Calculated properties

Compound & Symmetry & Functional & Result \\
\hline
Sn$_2$InAg & P4/mmm, tetragonal & HSEsol & unit cell volume (Z = 1) 94.78 Å³ \\
AlAuF$_4$ & Cmmm, orthorhombic & DFT-PBEsol & unit cell volume 170.4 Å³; number of atoms in the cell 12 \\
AgCd$_2$Y$_3$ & P4/mmm, tetragonal & DFT (LDA) & unit cell volume (6 atoms) 138.1 Å³; volume per atom 23.02 Å³ \\
NiAgP$_4$O$_{12}$ & C2/c, monoclinic & r2SCAN+U & unit cell volume 895.0 Å³; number of atoms in the cell 72 \\